Simulation summary

crystal; space group; method; result
Be2TeSe; P-4m2; DFT (PBEsol); "unit-cell volume 77.81 Å³; number of formula units Z 1"
CrP2F; Cmcm; r2SCAN meta-GGA; "unit-cell volume (16 atoms) 252.6 Å³; volume per atom 15.79 Å³"
TaAg3Se4; I-42m; r2SCAN+rVV10; "unit-cell volume 420.2 Å³; number of atoms in the cell 16"
BaSb4Te3; P4/mmm; DFT (PBEsol); "unit-cell volume 263.2 Å³; number of formula units Z 1"